Calculated properties

With r²SCAN, we obtain for Ti$_\text{In}$-N$_\text{O}$ in c-diindium trioxide (remark: N_O–Ti_In(+5) may not be converged) a metastable transition level ε(+5/+4) measured from the VBM of -0.04 eV.
With r²SCAN, we obtain for Ta$_\text{Hf}$-Sc$_\text{Hf}$ in ferroelectric orthorhombic hafnium(IV) oxide a metastable transition level ε(-2/-3) measured from the VBM of 4.63 eV.
With HSE06, we obtain for Zn$_\text{Ga}$-C$_\text{O}$ in β-gallium sesquioxide (remark: the host may rearrange around C_O–Zn_Ga(+5); C_O–Zn_Ga(+5) may not be converged) a metastable transition level ε(+5/+4) measured from the VBM of 2.22 eV and a metastable transition level ε(+5/+4) measured down from the CBM of 1.96 eV.